At the r²SCAN+rVV10 level, a chemically disordered alloy of Cu2HgSnTe3S (I-42m) shows a formation energy of -0.2 eV per atom.